| compound | space group | case | theory | remark | result |
|---|---|---|---|---|---|
| Mn2Sr2O5 | #55 | - | r2SCAN+U | - | relative change in cell parameter a (%) for a relative volume change of 1% 0.40; percentage b-axis strain at 1% volumetric strain 0.39; % change in c per 1% change in cell volume 0.21 |
| HgAg2GeTe2S2 | #42 | hole carriers | HSE06 + spin-orbit coupling | - | thermoelectric power at 300 K and a carrier density of 1e+18 cm⁻³ 501 μV/K; thermoelectric power at 300 K and a carrier density of 1e+19 cm⁻³ 308 μV/K; thermoelectric power at 300 K and a carrier density of 1e+20 cm⁻³ 155 μV/K; thermoelectric power at 300 K and a carrier density of 1e+21 cm⁻³ 55 μV/K |
| double perovskite ScBa2SbO6 | - | conduction electrons | r2SCAN + spin-orbit coupling | - | peak thermoelectric power factor per relaxation time at 300 K 9.4 ×10¹⁰ W/(m K² s); peak thermoelectric power factor per relaxation time at 600 K 25 ×10¹⁰ W/(m K² s); peak thermoelectric power factor per relaxation time at 900 K 44 ×10¹⁰ W/(m K² s) |
| RhRuMgGe | #216 | - | DFT (r2SCAN) | - | real permittivity ε′ at 633 nm 5.8; imaginary permittivity ε″ at 633 nm 15 |
| ordered W0.5Mo0.5Ru | #65 | - | DFT-PBEsol | without LO-TO splitting | highest optical phonon frequency at Γ 214 cm-1 |
| MnTi7Ge4 | #12 | -0.8% biaxial strain in the (001) plane | DFT-PBEsol | - | lattice parameter a 5.038 angstrom; b-axis length 13.97 angstrom; lattice constant c 5.107 angstrom; D_calc 6.307 g/cm^3; average nearest-neighbour interatomic distance 2.536 angstrom; minimum first-shell distance around Mn 2.513 angstrom |
| ordered Mg0.2Cd0.8Se | #82 | substitutional lithium on the cadmium site (Li_Cd) | r2SCAN+rVV10 with HSE06 band edges | - | acceptor level (0/-) above Ev 0.29 eV; acceptor level (0/-) below Ec 1.65 eV |
| Ni4ZrTi2Sb4 | #121 | - | PET-OMat-S (machine-learned potential) | - | isotropic shear modulus μ (Hill approximation) 53.01 GPa; polycrystalline Young's modulus (Hill) 136.3 GPa; elastic stiffness coefficient c11 182.7 GPa; elastic stiffness coefficient c12 74.67 GPa; elastic stiffness coefficient c13 68.79 GPa; elastic stiffness coefficient c33 164.7 GPa |
| Ba3Bi2TeO9 | P-3c1 | - | SCAN | - | ΔEf -2.1 eV/atom |
| Ni2SrGe(10-10) surface | #194 | SrNi2-terminated, with SrNi2 beneath | DFT (r2SCAN) | - | E_vac − EF 3.1 eV |
| Ca5Rh12Ga7 | R-3m | - | DFT (r2SCAN) | - | reflectance at 450 nm 57 %; reflectance at 550 nm 64 %; reflectance at 633 nm 61 %; reflectance at 650 nm 61 % |
| ScInGe2O7 | #5 | on the lattice of YScGe2O7 | DFT-PBEsol | - | minimum optical phonon frequency ω_min at the Γ point (imaginary modes negative) 61.36 cm-1; average ε∞ 4.001; isotropically averaged refractive index n(λ → ∞) 2.000 |
| CdAg2SiSe4 | #121 | missing silicon atom (v_Si) | hybrid DFT (HSE06) | - | triple acceptor level (2-/3-) above Ev 1.39 eV; triple acceptor level (2-/3-) below Ec 0.01 eV |
| PdCs2I2Br4 | #139 | - | r2SCAN+rVV10 shifted to the HSE06 gap | - | absorption threshold for vertical transitions at α = 10 μm⁻¹ 1.64 eV; η_max of an ideal 0.5 μm thick solar cell (direct transitions only) 22.8 % |
| AgLiPd6Pt4 | #139 | - | MACE-MPA-0 (machine-learned potential) | - | minimum optical phonon frequency ω_min at the Γ point (imaginary modes negative) 51.52 cm-1 |
| CoFeHf4(110) surface | #97 | terminated by half a layer of Hf, with Hf beneath | DFT (r2SCAN) | - | E_vac − EF 3.4 eV |
| Ga7NP3Bi3 | R3m | - | PET-OMat-S (machine-learned potential) | without LO-TO splitting | highest optical phonon frequency at Γ 543 cm-1 |
| ordered Cs0.5K0.5MgSb0.5As0.5 | #44 | - | hybrid DFT (HSE06) | - | average electron effective mass 0.17 m_0 |
| Zn2MgTe3 | #44 | - | DFT (r2SCAN) | - | bulk elastic modulus 45 GPa |
| Al11Ta4Ti9 | #65 | - | DFT (r2SCAN) | - | net spin moment with SOC 2.05 μB per formula unit |
| TcHgCs2Cl6 | #166 | - | r2SCAN+rVV10 | - | E_hull 113 meV per atom; E_coh 3.18 eV/atom; D_calc 3.57 g/cm^3; heat of formation with spin-orbit effects included -1.493 eV/atom |
| Ga2Pt4Y3 | #12 | - | DFT (r2SCAN) | - | average Bader volume per Y atom 14.7 Å^3; average Bader volume per Pt atom 26.1 Å^3; average Bader volume per Ga atom 15.3 Å^3 |
| Zn2LaBaSi2 | #164 | - | DFT-PBEsol | - | computed band gap 0.0 eV |
| CeCm4O10 | I4/mmm | - | DFT (r2SCAN) | - | reflectance at 450 nm 16 %; reflectance at 550 nm 21 %; reflectance at 633 nm 19 %; reflectance at 650 nm 19 % |